First-principles data

Q: What does GFN1-xTB (tight binding) give for Ge1 N8 Si5 in I-4?
A: The unit cell volume (28 atoms) is 298.2 Å³.

Task: estimate the SevenNet-0 (machine-learned potential) result for rutile zinc(II) fluoride.
Answer: cell volume V (6 atoms) 73.38 Å³

Q: What does optB86b-vdW give for Ag2 Ti3 in I4/mmm?
A: The volume of the conventional unit cell is 167.4 Å³, the number of formula units Z is 2 and the volume per atom is 16.74 Å³.

Task: estimate the r²SCAN result for Mg6 S2 Se5 Zn1 in R3m.
Answer: unit-cell volume (hexagonal axes, 42 atoms) 1038 Å³

Q: What does LDA give for Nb1 Pt1 S2 Se2 in C2/m?
A: The unit-cell volume is 240.4 Å³ and the number of atoms in the cell is 12.

Task: estimate the MACE-MPA-0 (machine-learned potential) result for Co1 Pd1 in Pm-3m.
Answer: unit cell volume (2 atoms) 27.37 Å³

Task: estimate the SevenNet-l3i5 (machine-learned potential) result for Mg2ZrTiNi4Bi4 in I-4.
Answer: unit cell volume (24 atoms) 488.9 Å³ and volume per atom 20.37 Å³

Task: estimate the PBE result for Al1 W3 in Fm-3m.
Answer: unit cell volume 252.3 Å³ and number of formula units Z 4

Task: estimate the r²SCAN result for B6 Ba2 Mg1 O12 in P-3m1.
Answer: volume of the conventional unit cell 256.0 Å³ and number of formula units Z 1

Task: estimate the LDA result for ditantalum pentoxide in Pbam.
Answer: unit cell volume 233.3 Å³, number of atoms in the cell 14 and volume per atom 16.66 Å³

Q: What does r²SCAN give for LaRh2In3 in P6/mmm?
A: The volume of the unit cell (6 atoms) is 130.0 Å³ and the volume per atom is 21.66 Å³.

Q: What does PET-MAD-S 1.6 (machine-learned potential) give for Ba1 La1 N5 Zr2 in P4/mmm?
A: The unit cell volume (9 atoms) is 146.0 Å³.